At the r2SCAN level, orthorhombic ZnSb2 (Pbca) shows a phononic thermal conductivity κph parallel to the crystallographic a axis at 300 K from the BTE at the r2SCAN level of 5.03 W/m·K, a component of the lattice thermal conductivity tensor along b at 300 K (DFT-r2SCAN, BTE) of 5.95 W/m·K, a r2SCAN BTE lattice thermal conductivity along c at 300 K of 8.37 W/m·K, a κ-weighted median phonon MFP (r2SCAN, BTE, 300 K) of 152.3 nm, a Tr(κL)/3 of the isotopically pure material at 300 K (BTE, r2SCAN functional) of 6.58 W/m·K and a proportion of heat-carrying phonon scattering due to four-phonon interactions in an r2SCAN BTE calculation at 300 K of 10.4 %.
At the r2SCAN level, tetragonal CuMg2GaSe4 (I-42m) shows a phononic thermal conductivity κph parallel to the crystallographic a axis at 300 K from the BTE at the r2SCAN level of 6.01 W/m·K, a component of the lattice thermal conductivity tensor along b at 300 K (DFT-r2SCAN, BTE) of 6.01 W/m·K, a r2SCAN BTE lattice thermal conductivity along c at 300 K of 5.52 W/m·K, a κ-weighted median phonon MFP (r2SCAN, BTE, 300 K) of 98.3 nm, a Tr(κL)/3 of the isotopically pure material at 300 K (BTE, r2SCAN functional) of 5.95 W/m·K and a proportion of heat-carrying phonon scattering due to four-phonon interactions in an r2SCAN BTE calculation at 300 K of 16.0 %.